DFT results

Crystal; Functional; Remark; Formation energy [eV/atom]
a-Ga₁₄Sb₆Te₄₆.₄Se₃₃.₆; r2SCAN+D3; a learned potential made the glass; -0.149
amorphous Si48Y36Ta16 oxide; r2SCAN meta-GGA; a learned potential made the glass; -3.235
amorphous 83.5SiO₂-7.1Y₂O₃-6.6TiO₂-2.7La₂O₃ (mol%); r2SCAN meta-GGA; a learned potential made the glass; -3.079
amorphous As25Si16Ga12Te33.8Se13.2; r2SCAN+D3; a learned potential made the glass; -0.097
amorphous 83.7SiO₂-16.3Al₂O₃ (mol%); r2SCAN meta-GGA; a learned potential made the glass; -2.948
amorphous Y43Si37Mg20 oxide; r2SCAN meta-GGA; a learned potential made the glass; -3.324